Computed values

With HSE, we obtain for Cs3AgTe2 in Cmcm a calculated bandgap energy of 1.85 eV.

Calculations on GaNbO<sub>4</sub> in C2/m, monoclinic with HSE yield a calculated bandgap energy of 5.12 eV.